DFT results

the ZnTe (100) (F4̄3m)/AlSb (100) (F4̄3m) heterojunction, lattice match 2 was studied in r²SCAN+rVV10 with HSE06 band edges (remark: this method missed its lab check), where its conduction offset (film less substrate) equals 0.49 eV. Within r²SCAN+rVV10, the ZnSe (110) (F4̄3m)/InP (110) (F4̄3m) heterojunction (remark: this method missed its lab check) is found to have a conduction offset (film less substrate) of 0.35 eV. Within r²SCAN+rVV10 with dielectric-dependent hybrid r²SCAN band edges, the Ge (110) (Fd3̄m)/BeTe (110) (F4̄3m) heterojunction (remark: this method missed its lab check) is found to have a conduction offset (film less substrate) of -0.92 eV. When the interface of GaAs with ZnSe is measured, the conduction band offset is 0.113 eV (in size, internal photoemission). the ZnSe (110) (F4̄3m)/GaAs (110) (F4̄3m) heterojunction was studied in r²SCAN+rVV10 with HSE06 band edges (remark: this method missed its lab check), where its conduction offset (film less substrate) equals 0.02 eV. Experiment gives the interface of ZnTe with CdSe a conduction band offset of 1.35 eV (ZnTe's edge is the higher, film). the CdSe (110) (F4̄3m)/ZnTe (110) (F4̄3m) heterojunction was studied in r²SCAN+rVV10 with HSE06 band edges, where its conduction offset (film less substrate) equals -1.46 eV. Within r²SCAN+rVV10 with HSE06 band edges, the GeTe (112̄0) (R3m)/BaMg₂As₂ (101̄1) (P3̄m1) heterojunction is found to have a conduction offset (film less substrate) of -0.41 eV. the BaAgSb (0001) (P6₃/mmc)/BaMg₂Bi₂ (0001) (P3̄m1) heterojunction was studied in r²SCAN+rVV10 with HSE06 band edges, where its conduction offset (film less substrate) equals -0.12 eV. the ZnSe (110) (F4̄3m)/ZnS (110) (F4̄3m) heterojunction was studied in r²SCAN+rVV10 (remark: this method missed its lab check), where its conduction offset (film less substrate) equals -0.33 eV. In the lab, the interface of InP with GaAs shows a conduction band offset of 0.43 eV (in size). the GaAs (110) (F4̄3m)/InP (110) (F4̄3m) heterojunction was studied in r²SCAN+rVV10 (remark: this method missed its lab check), where its conduction offset (film less substrate) equals 0.19 eV.